First-principles data

* W4Ta5 [P-3m1]: r2SCAN phonon-limited resistivity at 300 K 10.1 μΩ cm
* wurtzite-derived Mg2PN3(010), outermost layer N, subsurface Mg2P: r2SCAN outer atoms move out from slab middle (N) -0.08 Å